| compound | symmetry | system | theory | result |
|---|---|---|---|---|
| FeRh5Ir2 | I4/mmm | 193Ir Mössbauer spectrum | r2SCAN | Ir isomer shift δ (vs. Ir metal) 0.58 mm/s |
| Fe2Ir | C2/m | 193Ir Mössbauer spectrum | r2SCAN | Ir isomer shift δ (vs. Ir metal) 0.54 mm/s |
| V2MnIr | F-43m | 193Ir Mössbauer spectrum | r2SCAN | Ir isomer shift δ (vs. Ir metal) 1.45 mm/s; ΔEQ(Ir) 0.00 mm/s |
| Sr7CaIr2O12 | R32 | 193Ir Mössbauer spectrum | r2SCAN | Ir isomer shift δ (vs. Ir metal) -0.89 mm/s |